Simulation summary

We ran HSE06 + SOC on conduction-band electrons in BaYSe$_{2}$F in No. 123 and found that its (PF/τ)_max (600 K, abs(S) ≥ 100 μV/K) is 9.9 ×10¹⁰ W/(m K² s) and its (PF/τ)_max (900 K, abs(S) ≥ 100 μV/K) is 22 ×10¹⁰ W/(m K² s).
We ran r²SCAN with HSE06 band edges on the tungsten interstitial (W$_\text{i}$) in zinc-blende cadmium sulphide (remark: further charges may be stable) and found that its number of unpaired electrons (q = +4) is 2, its number of unpaired electrons (q = +3) is 3 and its number of unpaired electrons (q = +2) is 2.
When TiNbGe in No. 139 is calculated with DFT-PBEsol, the average DOS within approximately ±0.4 eV of the Fermi level is 0.594 states/eV per atom.
When α-germanium monoselenide is calculated with r²SCAN+rVV10, the C$_{11}$ is 48.4 GPa, the C$_{12}$ is 9.9 GPa, the C$_{13}$ is 8.7 GPa, the C$_{22}$ is 92.4 GPa, the C$_{23}$ is 36.9 GPa and the C$_{33}$ is 38.4 GPa.